triclinic LiNpO₆As (P1̄, #2); r²SCAN; energy separation to the next valence band of the same spin: 0.05 eV; E_VBM − E_VBM(opposite spin): 0.86 eV
Co2AuSe4 (I41/amd), neutral Co vacancy, 28-atom cell, from the pure elements; r²SCAN; E_f: 2.4 eV
amorphous Ge32As28Se40; r²SCAN (remark: a learned potential made the glass); static relative permittivity: 13.054
tetragonal CuCoFe₂N (P4/mmm, #123); r²SCAN with spin–orbit coupling; Cu orbital moment for magnetization along the a axis: 0.005 Bohr magnetons; N orbital moment for magnetization along the a axis: 0.002 Bohr magnetons